Task: estimate the r²SCAN result for LiMgPdSn-type TiFeCoAl.
Answer: electron density of states mass 6.4 m_e, effective density of conduction states at 300 K 4e+20 per cm³, distance to the next conduction band 0.00 eV, hole mass 0.50 m_e, hole density of states mass 1.3 m_e and effective density of valence states at 300 K 3.7e+19 per cm³

Task: estimate the r²SCAN result for inverse perovskite Tm3InN.
Answer: bulk modulus 101 GPa

Task: estimate the r²SCAN result for Ag2UV2Se6 (C2/m).
Answer: energy above hull 6 meV/atom, cohesive energy 4.16 eV/atom, density 6.72 g/cm³ and formation energy with spin-orbit coupling -0.920 eV/atom

Q: What does r²SCAN + SOC give for electrons in GaSe2 (P1) (remark: The undoped crystal's own electrons and holes change the coefficient by 10 μV/K or more up to 10¹⁸ per cm³ at 900 K, and the second set's often at heavier doping and lower temperature too. Those values hang on the gap, and on giving electrons and holes the same relaxation time. r2SCAN usually makes a gap too narrow. HSE06 gives these bands a gap of 1.57 eV)?
A: The Seebeck coefficient at 600 K (doping 1e+18 per cm³) is -611 μV/K, the Seebeck coefficient at 600 K (doping 1e+19 per cm³) is -414 μV/K, the Seebeck coefficient at 600 K (doping 1e+20 per cm³) is -227 μV/K and the Seebeck coefficient at 600 K (doping 1e+21 per cm³) is -91 μV/K.

Task: estimate the PET-OMAD-S (machine-learned potential) result for Mg2Be3S2Se3 (R3m).
Answer: lowest optical phonon at the zone centre (negative if imaginary) 39.54 cm⁻¹

Task: estimate the HSE06 result for K2HfWO6 (Fm-3m).
Answer: calculated band gap 3.39 eV

Task: estimate the r²SCAN result for TaVC2 (R-3m).
Answer: reflectance (450 nm) 41 %, reflectance (550 nm) 45 %, reflectance (633 nm) 49 % and reflectance (650 nm) 51 %

Q: What does r²SCAN give for Rh2TiIn (#123)?
A: The field gradient Vzz (In) is -8.00 ×10²¹ V/m², the field gradient's asymmetry (In) is 0.00, the quadrupole coupling size (In) is 149 MHz and the highest NQR line (In) is 24.9 MHz.